CaLa3Cu2 (Pmc21) by r2SCAN -> energy above the convex hull 28 meV/atom, cohesion energy 3.69 eV atom⁻¹, electronic DOS g(EF) 0.95 per eV per atom, γ_band 13.44 mJ/(mol K²), theoretical density 5.73 g/cm^3
WVN (P4/nmm) by r2SCAN -> energy above the convex hull 192 meV/atom, cohesion energy 6.52 eV atom⁻¹, electronic DOS g(EF) 0.41 per eV per atom, γ_band 2.85 mJ/(mol K²), theoretical density 12.41 g/cm^3, SOC-corrected formation energy -0.705 eV atom⁻¹
Ag3ZnCr8Se16 (R3m) by r2SCAN -> energy above the convex hull 2 meV/atom, cohesion energy 3.50 eV atom⁻¹, electronic DOS g(EF) 0.35 per eV per atom, γ_band 23.2 mJ/(mol K²), theoretical density 5.70 g/cm^3
GaV4MgC2 (P-6m2) by r2SCAN -> energy above the convex hull 62 meV/atom, cohesion energy 5.25 eV atom⁻¹, electronic DOS g(EF) 0.52 per eV per atom, γ_band 9.68 mJ/(mol K²), theoretical density 5.35 g/cm^3
MnAgP2Se6 (C2) by r2SCAN+rVV10 -> energy above the convex hull 0.0 meV/atom, cohesion energy 3.31 eV atom⁻¹, electronic DOS g(EF) 0.39 per eV per atom, γ_band 9.1 mJ/(mol K²), theoretical density 4.93 g/cm^3
Sc4YAs5 (Immm) by r2SCAN -> energy above the convex hull 21 meV/atom, cohesion energy 5.08 eV atom⁻¹, electronic DOS g(EF) 0.10 per eV per atom, γ_band 2.4 mJ/(mol K²), theoretical density 4.99 g/cm^3
Au7PdSr2 (P-4m2) by r2SCAN -> energy above the convex hull 65 meV/atom, cohesion energy 3.67 eV atom⁻¹, electronic DOS g(EF) 0.20 per eV per atom, γ_band 4.8 mJ/(mol K²), theoretical density 12.52 g/cm^3, SOC-corrected formation energy -0.509 eV atom⁻¹
Sn4ZrHf (Amm2) by r2SCAN -> energy above the convex hull 37 meV/atom, cohesion energy 4.49 eV atom⁻¹, electronic DOS g(EF) 0.29 per eV per atom, γ_band 4.14 mJ/(mol K²), theoretical density 8.99 g/cm^3, SOC-corrected formation energy -0.313 eV atom⁻¹
GaLa (Pm-3m) by r2SCAN -> energy above the convex hull 67 meV/atom, cohesion energy 4.01 eV atom⁻¹, electronic DOS g(EF) 0.41 per eV per atom, γ_band 1.94 mJ/(mol K²), theoretical density 6.45 g/cm^3
MnZr4 (I4/m) by r2SCAN -> energy above the convex hull 118 meV/atom, cohesion energy 5.13 eV atom⁻¹, electronic DOS g(EF) 1.18 per eV per atom, γ_band 13.90 mJ/(mol K²), theoretical density 6.60 g/cm^3
PdTa3S6 (P63/mcm) by r2SCAN -> energy above the convex hull 15 meV/atom, cohesion energy 5.66 eV atom⁻¹, electronic DOS g(EF) 0.60 per eV per atom, γ_band 14.2 mJ/(mol K²), theoretical density 7.65 g/cm^3, SOC-corrected formation energy -1.088 eV atom⁻¹
half-Heusler SnAuMg by r2SCAN -> energy above the convex hull 0.0 meV/atom, cohesion energy 3.27 eV atom⁻¹, electronic DOS g(EF) 0.33 per eV per atom, γ_band 2.34 mJ/(mol K²), theoretical density 8.46 g/cm^3, SOC-corrected formation energy -0.496 eV atom⁻¹
Ti6N5 (C2/m) by r2SCAN -> energy above the convex hull 0.0 meV/atom, cohesion energy 6.59 eV atom⁻¹, electronic DOS g(EF) 0.45 per eV per atom, γ_band 11.6 mJ/(mol K²), theoretical density 5.23 g/cm^3
Pt6Rh2Co (C2/m) by r2SCAN -> energy above the convex hull 26 meV/atom, cohesion energy 5.57 eV atom⁻¹, electronic DOS g(EF) 0.99 per eV per atom, γ_band 20.97 mJ/(mol K²), theoretical density 18.06 g/cm^3, SOC-corrected formation energy -0.047 eV atom⁻¹
InMn2K3Cl9 (P-3m1) by r2SCAN+U+rVV10 -> energy above the convex hull 90 meV/atom, electronic DOS g(EF) 0.12 per eV per atom, γ_band 4.2 mJ/(mol K²), theoretical density 2.75 g/cm^3
La2InSn (Amm2) by r2SCAN -> energy above the convex hull 9 meV/atom, cohesion energy 4.20 eV atom⁻¹, electronic DOS g(EF) 0.52 per eV per atom, γ_band 4.92 mJ/(mol K²), theoretical density 6.49 g/cm^3, SOC-corrected formation energy -0.823 eV atom⁻¹
Al5Pt3Y2 (Cmc21) by r2SCAN -> energy above the convex hull 30 meV/atom, cohesion energy 5.41 eV atom⁻¹, electronic DOS g(EF) 0.42 per eV per atom, γ_band 10.0 mJ/(mol K²), theoretical density 8.27 g/cm^3, SOC-corrected formation energy -1.085 eV atom⁻¹
CrPN3 (Amm2) by r2SCAN -> energy above the convex hull 157 meV/atom, cohesion energy 4.66 eV atom⁻¹, electronic DOS g(EF) 0.22 per eV per atom, γ_band 2.65 mJ/(mol K²), theoretical density 3.47 g/cm^3
Sc6Ru2Bi (Immm) by r2SCAN -> energy above the convex hull 79 meV/atom, cohesion energy 4.82 eV atom⁻¹, electronic DOS g(EF) 0.90 per eV per atom, γ_band 19.17 mJ/(mol K²), theoretical density 5.76 g/cm^3, SOC-corrected formation energy -0.465 eV atom⁻¹
AsP (P21/m) by r2SCAN+rVV10 -> energy above the convex hull 57 meV/atom, cohesion energy 3.25 eV atom⁻¹, electronic DOS g(EF) 0.06 per eV per atom, γ_band 0.28 mJ/(mol K²), theoretical density 3.74 g/cm^3
Zn3CoNb2 (P63/mmc) by r2SCAN -> energy above the convex hull 58 meV/atom, cohesion energy 3.82 eV atom⁻¹, electronic DOS g(EF) 0.64 per eV per atom, γ_band 9.06 mJ/(mol K²), theoretical density 8.52 g/cm^3
Ga3Zn4NiSr2 (P-4m2) by r2SCAN -> energy above the convex hull 86 meV/atom, cohesion energy 2.59 eV atom⁻¹, electronic DOS g(EF) 0.39 per eV per atom, γ_band 9.2 mJ/(mol K²), theoretical density 6.00 g/cm^3
Pd8GaTe2 (Immm) by r2SCAN -> energy above the convex hull 49 meV/atom, cohesion energy 3.98 eV atom⁻¹, electronic DOS g(EF) 0.51 per eV per atom, γ_band 13.3 mJ/(mol K²), theoretical density 10.54 g/cm^3, SOC-corrected formation energy -0.321 eV atom⁻¹
Bi3Y5 (P63/mcm) by r2SCAN+rVV10 -> energy above the convex hull 0.0 meV/atom, cohesion energy 4.56 eV atom⁻¹, electronic DOS g(EF) 0.61 per eV per atom, γ_band 11.44 mJ/(mol K²), theoretical density 7.73 g/cm^3, SOC-corrected formation energy -0.858 eV atom⁻¹
SnBiSr2S5 (Cmc21) by r2SCAN+rVV10 -> energy above the convex hull 75 meV/atom, cohesion energy 4.13 eV atom⁻¹, electronic DOS g(EF) 0.16 per eV per atom, γ_band 3.33 mJ/(mol K²), theoretical density 4.80 g/cm^3, SOC-corrected formation energy -1.288 eV atom⁻¹
Mn2Zn5Ga (Pbam) by r2SCAN -> energy above the convex hull 0.0 meV/atom, cohesion energy 2.20 eV atom⁻¹, electronic DOS g(EF) 0.26 per eV per atom, γ_band 4.88 mJ/(mol K²), theoretical density 7.51 g/cm^3
Nb5Se8 (C2/m) by r2SCAN+rVV10 -> energy above the convex hull 36 meV/atom, cohesion energy 5.28 eV atom⁻¹, electronic DOS g(EF) 0.28 per eV per atom, γ_band 8.6 mJ/(mol K²), theoretical density 6.73 g/cm^3
Nb10Ge6S (P-31m) by r2SCAN -> energy above the convex hull 2 meV/atom, cohesion energy 5.95 eV atom⁻¹, electronic DOS g(EF) 0.46 per eV per atom, γ_band 18.4 mJ/(mol K²), theoretical density 8.30 g/cm^3
RhCoHfSc (F-43m) by r2SCAN -> energy above the convex hull 65 meV/atom, cohesion energy 5.82 eV atom⁻¹, electronic DOS g(EF) 0.35 per eV per atom, γ_band 3.28 mJ/(mol K²), theoretical density 9.73 g/cm^3, SOC-corrected formation energy -0.682 eV atom⁻¹
GaZnNiCo (F-43m) by r2SCAN -> energy above the convex hull 8 meV/atom, cohesion energy 3.66 eV atom⁻¹, electronic DOS g(EF) 0.27 per eV per atom, γ_band 2.56 mJ/(mol K²), theoretical density 8.91 g/cm^3
CuYb2Ge6 (C2/m) by r2SCAN -> energy above the convex hull 5 meV/atom, cohesion energy 3.89 eV atom⁻¹, electronic DOS g(EF) 0.55 per eV per atom, γ_band 11.61 mJ/(mol K²), theoretical density 8.07 g/cm^3, SOC-corrected formation energy -0.430 eV atom⁻¹
Pu2LiCl6 (P21/c) by r2SCAN+rVV10 -> energy above the convex hull 13 meV/atom, cohesion energy 4.29 eV atom⁻¹, electronic DOS g(EF) 0.96 per eV per atom, γ_band 20.25 mJ/(mol K²), theoretical density 5.70 g/cm^3, SOC-corrected formation energy -2.356 eV atom⁻¹